r2SCAN+rVV10 predicts that triclinic C10H10Br2HgN6O2 (space group P-1, triclinic) has an effective mass of electrons at an angle of 7° to the crystallographic a axis of 4.5 m_0, an effective electron mass along a direction 24° from [010] of 12 m_0 and an electron m* at 19° relative to the a–b plane normal of 28 m_0.
r2SCAN+U predicts that rhombohedral ScVO3 (scandium vanadium oxide) (space group R-3, rhombohedral) has a mn* parallel to the (001) plane of 2.5 m_0 and an electron effective mass along c of 2.1 m_0.
DFT (r2SCAN) predicts that monoclinic K3BrF6 (space group P2_1/c, monoclinic) has an electron effective mass along [010] of 23 m_0 and an effective mass of electrons at an angle of 2° to the crystallographic a axis of 25 m_0.
r2SCAN+rVV10 gives rhombohedral NaTaBr6 (sodium tantalum bromide) (space group R-3, rhombohedral) a mn* parallel to the (001) plane of 1.7 m_0 and an electron effective mass along c of 4.9 m_0.
r2SCAN+rVV10 gives HgIn2SnI4 (space group C2/m) an electron effective mass along [010] of 0.28 m_0, an electron m* at 5° relative to the a–b plane normal of 0.31 m_0 and an effective mass of electrons at an angle of 5° to the crystallographic a axis of 0.33 m_0.
DFT (r2SCAN) gives tetragonal Na2PtF6 (sodium hexafluoroplatinate(IV)) (space group P4_2/mnm, tetragonal) a mn* parallel to the (001) plane of 3.2 m_0.
r2SCAN+rVV10 gives KMgSbTe3 (space group P21/m) an electron effective mass along [010] of 0.12 m_0, an effective mass of electrons at an angle of 8° to the crystallographic a axis of 0.46 m_0 and an electron m* at 8° relative to the a–b plane normal of 1.8 m_0.
DFT (r2SCAN) gives Ga7BN8 (space group Cm) an electron effective mass along [010] of 0.23 m_0, an electron effective mass at 6° from the c axis of 0.24 m_0 and an effective mass of electrons at an angle of 6° to the normal of the (100) plane of 0.24 m_0.
r2SCAN+U gives triclinic La5Mo4O16 (lanthanum molybdenum oxide) (space group P1, triclinic) an electron effective mass at 16° from the c axis of 8.3 m_0, an effective electron mass at 22° to the [1−10] direction of 21 m_0 and an effective electron mass at 16° to the [110] direction of 22 m_0.
DFT (r2SCAN) predicts that orthorhombic Cs4Zn2PbGe (cesium zinc lead germanide) (space group Amm2, orthorhombic) has an electron effective mass along c of 0.34 m_0, an electron effective mass along [010] of 0.36 m_0 and an electron m* (∥ a) of 0.38 m_0.
r2SCAN+rVV10 predicts that monoclinic Fr5H3Br2 (space group C2/m, monoclinic) has an electron effective mass along [010] of 0.42 m_0, an effective electron mass at 2° to the [10−1] direction of 0.48 m_0 and an electron m* at 20° relative to the a–b plane normal of 3.4 m_0.
DFT (r2SCAN) predicts that trigonal Rb3KCd2H8 (rubidium potassium cadmium hydride) (space group P-3m1, trigonal) has a mn* parallel to the (001) plane of 0.54 m_0 and an electron effective mass along c of 0.56 m_0.
r2SCAN+U gives monoclinic NiP2O7 (space group P2_1, monoclinic) an effective electron mass m*e (∥ [10−1]) of 0.69 m_0, an electron effective mass along [010] of 0.76 m_0 and an effective electron mass at 23° to the [101] direction of 3.8 m_0.
DFT (r2SCAN) gives monoclinic CaPu4O12 (calcium plutonium oxide) (space group C2/m, monoclinic) an electron effective mass along [010] of 2.5 m_0.
DFT (r2SCAN) gives AgNbO3 (space group Cmcm) an electron effective mass along [010] of 0.32 m_0, an electron effective mass along c of 0.33 m_0 and an electron m* (∥ a) of 2.6 m_0.
r2SCAN+U predicts that triclinic Mn3PaO6 (manganese protactinium oxide) (space group P1, triclinic) has an electron effective mass along c of 1.9 m_0 and an effective mass of electrons at an angle of 2° to the crystallographic a axis of 12 m_0.
DFT (r2SCAN) predicts that orthorhombic TlPaNpO6 (thallium protactinium neptunium oxide) (space group Imma, orthorhombic) has an electron m* (∥ a) of 1.7 m_0 and an electron effective mass along c of 43 m_0.
DFT (r2SCAN) gives Ba2Cu2US5 (space group C2/m) an electron effective mass along [010] of 3.0 m_0, an electron m* at 17° relative to the a–b plane normal of 9.0 m_0 and an effective mass of electrons at an angle of 17° to the crystallographic a axis of 28 m_0.
DFT (r2SCAN) gives trigonal ZnSrAsH (space group P3m1, trigonal) a mn* parallel to the (001) plane of 0.16 m_0 and an electron effective mass along c of 1.2 m_0.
DFT (r2SCAN) gives monoclinic CaZn2IrO6 (calcium zinc iridium oxide) (space group C2/c, monoclinic) an electron effective mass at 23° from the c axis of 2.3 m_0, an electron effective mass along [010] of 3.9 m_0 and an effective electron mass at 2° to the [101] direction of 4.9 m_0.
r2SCAN+U predicts that orthorhombic Y2CrVO8 (yttrium chromium vanadium oxide) (space group F222, orthorhombic) has an electron m* (∥ a) of 2.0 m_0, an electron effective mass along c of 2.5 m_0 and an electron effective mass along [010] of 5.4 m_0.
r2SCAN+rVV10 predicts that orthorhombic RbGdMnTe3 (rubidium gadolinium manganese telluride) (space group Cmcm, orthorhombic) has an electron effective mass along c of 2.8 m_0, an electron m* (∥ a) of 2.9 m_0 and an electron effective mass along [010] of 18 m_0.
DFT (r2SCAN) gives monoclinic KCrUO9N (space group P2_1/c, monoclinic) an electron effective mass along c of 7.7 m_0 and an electron effective mass along [010] of 8.3 m_0.
r2SCAN+rVV10 predicts that monoclinic SnGe3S4 (space group Pm, monoclinic) has an electron m* at 19° relative to the a–b plane normal of 0.46 m_0, an effective mass of electrons at an angle of 19° to the crystallographic a axis of 0.57 m_0 and an electron effective mass along [010] of 1.3 m_0.
DFT (r2SCAN) predicts that hexagonal Cs3Rh2H9 (cesium rhodium hydride) (space group P6_3/mmc, hexagonal) has a mn* parallel to the (001) plane of 3.8 m_0 and an electron effective mass along c of 0.90 m_0.
r2SCAN+rVV10 gives rhombohedral Rb3AgS2 (rubidium silver sulfide) (space group R-3c, rhombohedral) a mn* parallel to the (001) plane of 0.58 m_0 and an electron effective mass along c of 0.30 m_0.
r2SCAN+rVV10 gives Cd5SeS4 (space group R3m) a mn* parallel to the (001) plane of 0.15 m_0 and an electron effective mass along c of 0.15 m_0.
r2SCAN+rVV10 gives Bi2Se2S (space group R-3m) a mn* parallel to the (001) plane of 0.14 m_0 and an electron effective mass along c of 0.50 m_0.
r2SCAN+rVV10 gives tetragonal NaCu2VSe4 (sodium copper vanadium selenide) (space group P-42m, tetragonal) a mn* parallel to the (001) plane of 3.8 m_0 and an electron effective mass along c of 2.2 m_0.
r2SCAN+rVV10 predicts that Fr2AuAs (space group Cmcm) has an electron effective mass along [010] of 0.29 m_0, an electron m* (∥ a) of 0.45 m_0 and an electron effective mass along c of 0.47 m_0.
DFT (r2SCAN) gives monoclinic AuSrTeO6 (space group C2, monoclinic) an effective mass of electrons at an angle of 3° to the crystallographic a axis of 6.5 m_0 and an electron effective mass along [010] of 9.7 m_0.
DFT (r2SCAN) gives hexagonal Li2CO3 (dilithium carbonate) (space group P6_3/mcm, hexagonal) a mn* parallel to the (001) plane of 1.8 m_0 and an electron effective mass along c of 0.99 m_0.